| Crystal | Symmetry | measured | Theory | Bulk modulus [GPa] |
|---|---|---|---|---|
| AgCr2O8Pa | I-4m2, tetragonal | - | DFT-r2SCAN | 143 |
| Cd3Hf2In6La | C2/m, monoclinic | - | DFT-PBEsol | 78 |
| CaLa2Te3 | P-3m1, trigonal | - | r2SCAN+rVV10 | 52 |
| MnN3Zn2 | Cmc2_1, orthorhombic | - | DFT-r2SCAN | 173 |
| AlMg3Mo4N8 | P6_3/mmc, hexagonal | - | DFT-r2SCAN | 272 |
| AlCuRu2 | Fm-3m, cubic | - | DFT-PBEsol | 230 |
| α-CsCl | Pm-3m | bulk modulus = 18 GPa (CsCl structure, 298 K, adiabatic) | r2SCAN+rVV10 | 21 |
| AgAlAu2 | P4/mmm, tetragonal | - | DFT-r2SCAN | 131 |